* Mn4SbAs3 in P-6m2, no. 187: r2SCAN+rVV10 total spin moment 14.57 μB/formula unit
* Ru3Th7 in P63mc, no. 186: r²SCAN total spin moment 0.00 μB/formula unit
* V3S8 in P-3m1: r²SCAN (remark: the magnetic order is undecided) total spin moment 0.96 μB/formula unit
* Fe2Be in I4/mmm: r²SCAN total spin moment 4.76 μB/formula unit
* tetraphosphorus hexasulfide in P21/c, no. 14: r2SCAN+rVV10 total spin moment 0.00 μB/formula unit
* Mn2Zr Laves phase: PBEsol (remark: other calculations of this phase find no net moment) total spin moment 1.03 μB/formula unit
* PtMn3 in Pm-3n, no. 223: PBEsol+SOC (remark: not the ground state) total spin moment 9.92 μB/formula unit
* V4Se9Br4 in P4/nmm, no. 129: r2SCAN+rVV10 total spin moment 0.00 μB/formula unit